r2SCAN+rVV10 and r2SCAN predicts that Ba$_{5}$SeS$_{4}$ (#71) has a strongest IR peak position of 153 cm-1, a maximum IR mode intensity of 850 km/mol, a total intensity of the IR-active modes of 3351 km/mol and a highest longitudinal-optic (LO) polar mode frequency of 251 cm-1.

r2SCAN+rVV10 and r2SCAN gives Ba$_{4}$OBr$_{6}$ (#186) a strongest IR peak position of 315 cm-1, a maximum IR mode intensity of 902 km/mol, a total intensity of the IR-active modes of 2217 km/mol and a highest longitudinal-optic (LO) polar mode frequency of 347 cm-1.

r2SCAN+rVV10 and r2SCAN predicts that smirnite (Bi$_{2}$O$_{2}$(TeO$_{3}$)) has a strongest IR peak position of 521 cm-1, a maximum IR mode intensity of 922 km/mol, a total intensity of the IR-active modes of 7469 km/mol and a highest longitudinal-optic (LO) polar mode frequency of 767 cm-1.

r2SCAN+U and HSE06 gives SrLa2Cr2O7 (I4/mmm) a strongest IR peak position of 607 cm-1, a maximum IR mode intensity of 3106 km/mol, a total intensity of the IR-active modes of 11579 km/mol and a highest longitudinal-optic (LO) polar mode frequency of 765 cm-1.

r2SCAN+rVV10 and r2SCAN gives GeAsP (#4) a strongest IR peak position of 343 cm-1, a maximum IR mode intensity of 49.3 km/mol, a total intensity of the IR-active modes of 203 km/mol and a highest longitudinal-optic (LO) polar mode frequency of 375 cm-1.

r²SCAN predicts that RbClO$_{3}$ (#160) has a strongest IR peak position of 945 cm-1, a maximum IR mode intensity of 1265 km/mol, a total intensity of the IR-active modes of 1561 km/mol and a highest longitudinal-optic (LO) polar mode frequency of 1021 cm-1.

r2SCAN+rVV10 and r2SCAN gives La$_{6}$MgGe$_{2}$Se$_{14}$ (#143) a strongest IR peak position of 167 cm-1, a maximum IR mode intensity of 1398 km/mol, a total intensity of the IR-active modes of 6559 km/mol and a highest longitudinal-optic (LO) polar mode frequency of 310 cm-1.

r²SCAN gives BeGeAsP (#9) a strongest IR peak position of 589 cm-1, a maximum IR mode intensity of 190 km/mol, a total intensity of the IR-active modes of 789 km/mol and a highest longitudinal-optic (LO) polar mode frequency of 600 cm-1.

PBEsol+U gives NiPtF$_{6}$ (#148) a strongest IR peak position of 564 cm-1, a maximum IR mode intensity of 890 km/mol, a total intensity of the IR-active modes of 1798 km/mol and a highest longitudinal-optic (LO) polar mode frequency of 634 cm-1.

r2SCAN+rVV10 and r2SCAN predicts that Bi(HSeO3)(SeO3) (Cmc21) has a strongest IR peak position of 699 cm-1, a maximum IR mode intensity of 1463 km/mol, a total intensity of the IR-active modes of 6233 km/mol and a highest longitudinal-optic (LO) polar mode frequency of 3697 cm-1.

When ZnS (sphalerite, F-43m) is measured, the zone-centre LO phonon is 355 cm⁻¹. r²SCAN predicts that ZnS (#156) has a strongest IR peak position of 274 cm-1, a maximum IR mode intensity of 297 km/mol, a total intensity of the IR-active modes of 533 km/mol and a highest longitudinal-optic (LO) polar mode frequency of 343 cm-1.

r²SCAN gives Sr$_{2}$CaBN$_{3}$ (#123) a strongest IR peak position of 1712 cm-1, a maximum IR mode intensity of 1999 km/mol, a total intensity of the IR-active modes of 6527 km/mol and a highest longitudinal-optic (LO) polar mode frequency of 1753 cm-1.